Simulation summary

Hf2Ir2Co2InGa (space group P-4m2) / PET-OMat-S (machine-learned potential) / compression modulus 175 GPa
C14H10N4O6Zn (space group P-1) / r2SCAN+rVV10 / compression modulus 16 GPa
MgHfRh2 (space group Fm-3m) / r²SCAN / compression modulus 172 GPa
NaKMg2BiSb (space group Aem2) / PET-MAD-S 1.6 (machine-learned potential) / compression modulus 23 GPa
MgV2O4 (space group I41/a) / r2SCAN+U / compression modulus 177 GPa
Hf5In3 (space group Cmmm) / PET-OMAD-S (machine-learned potential) / compression modulus 96 GPa
Zr2N2S (space group P-3m1) / r²SCAN / compression modulus 168 GPa
Sc3Zr2Bi3 (space group P6_3/mcm) / r²SCAN / compression modulus 83 GPa